[r2SCAN+U] Gd3FeO6 (space group #36), (110) face, on: cation: adsorption energy of CO on a metal or metalloid ion = -0.37 eV
[r²SCAN] amorphous Ge25Sb20S55 (remark: a learned potential made the glass): static dielectric constant = 13.9
[r²SCAN] Co3Si (space group P63/mmc): nearest neighbours (Co–Co) = 2.42 Å, nearest neighbours (Co–Si) = 2.46 Å
[PET-OMat-S (machine-learned potential)] AuNiP (space group #129): lowest optical phonon at the zone centre (negative if imaginary) = -41.80 cm⁻¹
[r²SCAN] Zr6N (space group #162): rms displacement at 298 K (Zr, c) = 0.073 Å, rms displacement at 298 K (Zr, perpendicular to c) = 0.074 Å, rms displacement at 298 K (N, c) = 0.074 Å, rms displacement at 298 K (N, perpendicular to c) = 0.074 Å
[r2SCAN+rVV10] HfVS2Se2 (space group #12): density = 5.839 g/cm³, mean distance to the nearest neighbour = 2.475 Å, lattice constant a = 13.36 Å, lattice constant b = 3.521 Å, lattice constant c = 6.124 Å, β of the conventional cell = 116.9 °
[PBEsol] Ta5Cr2 (space group #166), (0001) plane strained biaxially by +1.5%: volume = 16.1 Å³/atom
[HSE06] Y5Ir2Ga (space group Fmmm), Ta substituting for Y (3-fold site), 1 in 20: density of states within about 0.4 eV of the Fermi level = 0.737 states/eV per atom